First-principles data

Sc$_{3}$ZnC (Pm-3m, no. 221), wavelength: 633, thickness: 10 by r2SCAN => C* value in CIELAB colour space 12, integrated solar absorptance A$_{sol}$ of an optically flat surface 56 %, T$_{vis}$ (daylight, 10 nm thick film) 27 %, width of the spectral range with hyperbolic behavior 0.00 eV, polarization-dependent reflectance difference (633 nm) 0 points, mean absorption cross section per unit volume of a small sphere in water at wavelengths from 400 to 700 nm 11.7 μm² per μm³
YCuSi (P63/mmc), wavelength: 633, thickness: 10 by r2SCAN => C* value in CIELAB colour space 24, integrated solar absorptance A$_{sol}$ of an optically flat surface 46 %, T$_{vis}$ (daylight, 10 nm thick film) 47 %, width of the spectral range with hyperbolic behavior 0.17 eV, polarization-dependent reflectance difference (633 nm) 14 points
RhSi (Pnma), wavelength: 800, thickness: 10 by PBEsol => C* value in CIELAB colour space 4, integrated solar absorptance A$_{sol}$ of an optically flat surface 55 %, T$_{vis}$ (daylight, 10 nm thick film) 22 %, width of the spectral range with hyperbolic behavior 0.19 eV, polarization-dependent reflectance difference (800 nm) 8 points
SrTlIn (P63mc), wavelength: 275, thickness: 10 by r2SCAN => C* value in CIELAB colour space 3, integrated solar absorptance A$_{sol}$ of an optically flat surface 38 %, T$_{vis}$ (daylight, 10 nm thick film) 15 %, width of the spectral range with hyperbolic behavior 0.00 eV, polarization-dependent reflectance difference (275 nm) 23 points
Y$_{2}$In (P6$_{3}$/mmc, no. 194), wavelength: 633, thickness: 10 by r2SCAN => C* value in CIELAB colour space 5, integrated solar absorptance A$_{sol}$ of an optically flat surface 50 %, T$_{vis}$ (daylight, 10 nm thick film) 33 %, width of the spectral range with hyperbolic behavior 0.00 eV, polarization-dependent reflectance difference (633 nm) 5 points
HfTiCCl$_{2}$ (P2$_{1}$/m, no. 11), wavelength: 633, thickness: 10 by PBEsol => C* value in CIELAB colour space 5, integrated solar absorptance A$_{sol}$ of an optically flat surface 57 %, T$_{vis}$ (daylight, 10 nm thick film) 63 %, width of the spectral range with hyperbolic behavior 0.91 eV, polarization-dependent reflectance difference (633 nm) 6 points
LuCd$_{2}$ (P6/mmm, no. 191), wavelength: 830, thickness: 10 by r2SCAN+rVV10 => C* value in CIELAB colour space 11, integrated solar absorptance A$_{sol}$ of an optically flat surface 37 %, T$_{vis}$ (daylight, 10 nm thick film) 42 %, width of the spectral range with hyperbolic behavior 0.00 eV, polarization-dependent reflectance difference (830 nm) 15 points
VMoRuGa (F-43m, no. 216), wavelength: 633, thickness: 10 by PBEsol => C* value in CIELAB colour space 11, integrated solar absorptance A$_{sol}$ of an optically flat surface 38 %, T$_{vis}$ (daylight, 10 nm thick film) 11 %, width of the spectral range with hyperbolic behavior 0.00 eV, polarization-dependent reflectance difference (633 nm) 0 points, mean absorption cross section per unit volume of a small sphere in water at wavelengths from 400 to 700 nm 6.6 μm² per μm³
KCo$_{2}$P$_{2}$ (I4/mmm, no. 139), wavelength: 633, thickness: 10 by r2SCAN => C* value in CIELAB colour space 18, integrated solar absorptance A$_{sol}$ of an optically flat surface 57 %, T$_{vis}$ (daylight, 10 nm thick film) 33 %, width of the spectral range with hyperbolic behavior 0.26 eV, polarization-dependent reflectance difference (633 nm) 14 points